First-principles data

compound  symmetry  system  functional  remark  result
ErCd₃  #63  isolated Cu solute atom  r2SCAN  it replaces Cd; with a chemical potential of -0.17 eV for the replaced atom  impurity solution energy relative to its pure element 0.40 eV
YNi₂Si  #62  isolated P solute atom  r2SCAN  it replaces Si; with a chemical potential of -1.57 eV for the replaced atom  impurity solution energy relative to its pure element -2.12 eV
CaMg2Au  Cmcm  dilute Mn solute  r2SCAN  it replaces Mg; with a chemical potential of -0.05 eV for the replaced atom  impurity solution energy relative to its pure element 0.60 eV
Co2Ge  Pnma  dilute As solute  r2SCAN  it replaces Ge; with a chemical potential of -0.21 eV for the replaced atom  impurity solution energy relative to its pure element -0.18 eV
D019 Fe₃Sn  #194  isolated Ca solute atom  r2SCAN  it replaces Sn; with a chemical potential of 0.0 eV for the replaced atom  impurity solution energy relative to its pure element 1.18 eV
Ti4GeSi7  I212121  dilute In solute  r2SCAN  it replaces Ge; with a chemical potential of 0.0 eV for the replaced atom  impurity solution energy relative to its pure element 1.37 eV
niobium monophosphide  #109  isolated Ni solute atom  r2SCAN  it replaces Nb; with a chemical potential of -2.11 eV for the replaced atom  impurity solution energy relative to its pure element 1.46 eV
elemental manganese  #217  isolated Al solute atom  r2SCAN  it replaces Mn  impurity solution energy relative to its pure element -0.70 eV; ΔV on adding the solute -6.2 Å³ per solute atom
NiPt₃  #123  isolated Mn solute atom  r2SCAN  it replaces Pt; with a chemical potential of -0.03 eV for the replaced atom  impurity solution energy relative to its pure element -1.62 eV
Rh  Fm-3m  dilute Mg solute  r2SCAN  it replaces Rh  impurity solution energy relative to its pure element -0.85 eV; dissolution enthalpy under solute-saturated conditions 0.35 eV; ΔV on adding the solute 1.5 Å³ per solute atom; strongest impurity–vacancy binding energy (vacancy on a neighbouring site) -0.07 eV
rock-salt HfN  Fm-3m  dilute Ca solute on Hf's site  r2SCAN  with a chemical potential of -1.16 eV for the replaced atom  impurity solution energy relative to its pure element -0.87 eV
distrontium rhodate  #139  isolated Pd solute atom  r2SCAN  it replaces Rh; with a chemical potential of -1.28 eV for the replaced atom  impurity solution energy relative to its pure element -0.02 eV
1T-vanadium(IV) sulfide  #164  isolated Si solute atom  r2SCAN+rVV10  it replaces V; with a chemical potential of -3.08 eV for the replaced atom  impurity solution energy relative to its pure element -1.81 eV
Mn₆Ge₂B  #189  isolated Ag solute atom  r2SCAN  it replaces Mn; with a chemical potential of -0.09 eV for the replaced atom  impurity solution energy relative to its pure element 1.22 eV
NaCl-type erbium monophosphide  -  isolated Si solute atom  r2SCAN  it replaces P; with a chemical potential of -3.72 eV for the replaced atom  impurity solution energy relative to its pure element -0.75 eV
hcp hafnium metal  -  isolated Co solute atom  r2SCAN  it replaces Hf  impurity solution energy relative to its pure element 1.20 eV; dissolution enthalpy under solute-saturated conditions 2.02 eV; ΔV on adding the solute -11.3 Å³ per solute atom; μ_solute 1.9 μ_B
ScAu  #221  isolated Si solute atom  r2SCAN  it replaces Au; with a chemical potential of -1.28 eV for the replaced atom  impurity solution energy relative to its pure element -0.80 eV
Yb5Pb3  P63/mcm  dilute Hf solute  r2SCAN  it replaces Yb; with a chemical potential of -0.55 eV for the replaced atom  impurity solution energy relative to its pure element 0.78 eV
CuAl2-type iron hemiboride  -  dilute substitutional niobium impurity at the iron site (Nb_Fe)  r2SCAN  with a chemical potential of -0.19 eV for the replaced atom  impurity solution energy relative to its pure element 0.69 eV
ThCr2Si2-type SmIr₂Si₂  -  isolated Fe solute atom  r2SCAN  it replaces Ir; with a chemical potential of -1.72 eV for the replaced atom  impurity solution energy relative to its pure element -0.23 eV
η′-Cu₆Sn₅  -  isolated Si solute atom  r2SCAN  it replaces Sn; with a chemical potential of 0.0 eV for the replaced atom  impurity solution energy relative to its pure element 0.48 eV
Ca₅Zn₃  #140  isolated Nb solute atom  r2SCAN  it replaces Ca; with a chemical potential of -0.02 eV for the replaced atom  impurity solution energy relative to its pure element 1.72 eV
laitakarite (Bi4Se3)  R-3m  dilute Mn solute  r2SCAN+rVV10  it replaces Bi; with a chemical potential of 0.0 eV for the replaced atom  impurity solution energy relative to its pure element -0.76 eV
PrAs  Fm-3m  dilute Al solute  r2SCAN+rVV10  it replaces As; with a chemical potential of -3.55 eV for the replaced atom  impurity solution energy relative to its pure element 0.56 eV